DFT results

| Formula | Space group | Theory | Remark | Result |
|---|---|---|---|---|
| YCu2GaO4 | P-3m1 | MACE-MPA-0 (machine-learned potential) | - | cell volume (Z = 1) 110.6 Å³ |
| orthorhombic AlO3Sc | Imma | DFT-PBEsol | - | cell volume 189.8 Å³; number of atoms in the cell 20 |
| monoclinic IrNaO6Sr2 | P21/c | DFT-r2SCAN | - | cell volume 268.4 Å³; number of formula units Z 2; volume per atom 13.42 Å³ |
| NbSi4CGe4 | R3m | DFT-PBEsol | - | cell volume (hexagonal axes) 571.6 Å³; number of formula units Z 3; volume per atom 19.05 Å³ |
| orthorhombic CuGaTe4Zn2 | P2221 | DFT-r2SCAN | - | cell volume 446.9 Å³; number of formula units Z 2 |
| hexagonal ErP2 | P6/mmm | DFT-PBEsol | - | cell volume 53.22 Å³; number of formula units Z 1; volume per atom 17.74 Å³ |
| tetragonal La2Mg | I4/mmm | DFT-PBEsol | - | cell volume (6 atoms) 188.0 Å³ |
| orthorhombic CoMo3Ta6W2 | Immm | DFT-r2SCAN | - | cell volume 391.2 Å³; number of atoms in the cell 24 |
| hexagonal CaO3Pt | P63mc | DFT-HSE06 | - | cell volume 145.4 Å³; number of formula units Z 2 |
| NpO2F2 | R-3m | BEEF-vdW | - | cell volume (hexagonal axes, Z = 3) 252.1 Å³; volume per atom 16.81 Å³ |
| orthorhombic AgAu2 | Immm | PET-OMAD-S (machine-learned potential) | - | cell volume (Z = 2) 101.1 Å³ |
| half-Heusler NiSbY | - | DFT-PBE | - | cell volume 257.6 Å³; number of formula units Z 4 |
| orthorhombic BaKP | Pnma | r²SCAN+rVV10 | - | cell volume 390.7 Å³; number of atoms in the cell 12; volume per atom 32.56 Å³ |
| ScVSi2 | Pmn21 | DFT-PBE | - | cell volume (Z = 2) 123.8 Å³; volume per atom 15.48 Å³ |
| tetragonal Al2LaO6Y | I-42m | r²SCAN+D3(BJ) | - | cell volume (Z = 2) 208.2 Å³ |
| cubic FeIrRuSi | F-43m | DFT-PBEsol | - | cell volume 202.7 Å³; number of atoms in the cell 16; volume per atom 12.67 Å³ |
| orthorhombic AsNbP2Ta2 | Amm2 | rev-vdW-DF2 | - | cell volume (Z = 2) 197.8 Å³ |
| moncheite (PtTe2) | - | PBE+D3(BJ) | - | cell volume 72.21 Å³; number of formula units Z 1 |
| rhombohedral CdHgSSe | R3m | r²SCAN+rVV10 | - | cell volume (hexagonal axes) 323.5 Å³; number of atoms in the cell 12 |
| tetragonal CdHg2MgSe4 | P4mm | DFT-PBEsol | - | cell volume 178.9 Å³; number of atoms in the cell 8 |
| zinc blende NNi | - | r²SCAN+rVV10 | - | cell volume 78.10 Å³; number of atoms in the cell 8 |
| orthorhombic GeH4 | P212121 | DFT (LDA) | - | cell volume (Z = 4) 207.8 Å³ |
| monoclinic AgCl4Co | P2/m | r²SCAN+U | - | cell volume (Z = 1) 142.7 Å³ |
| triclinic AlPd7 | P-1 | DFT-PBEsol | - | cell volume (Z = 1) 115.1 Å³ |
| tetragonal La2CoO4 | I4/mmm | DFT-PBEsol | doubtful | cell volume (14 atoms) 179.7 Å³ |
| Ir8Zn4GaSi3 | P4/mmm | DFT-r2SCAN | - | cell volume (Z = 1) 213.8 Å³ |
| La2Ru2Al2B | I4/mmm | DFT-PBEsol | - | cell volume (Z = 2) 276.4 Å³; volume per atom 19.74 Å³ |
| 2H-Te2W | - | rev-vdW-DF2 | - | cell volume 152.8 Å³; number of atoms in the cell 6 |
| tetragonal CrPd9Ta2 | P4/mmm | SevenNet-l3i5 (machine-learned potential) | - | cell volume 185.7 Å³; number of formula units Z 1 |
| monoclinic As3Ga3In2P2 | Cm | DFT-PBEsol | - | cell volume 472.8 Å³; number of formula units Z 2 |
| MoCo3 | P-6m2 | OFR2 | - | cell volume (4 atoms) 47.04 Å³ |
| Ti2Sn3S6Se4 | P3m1 | r²SCAN+D3(BJ) | - | cell volume (Z = 1) 341.2 Å³; volume per atom 22.74 Å³ |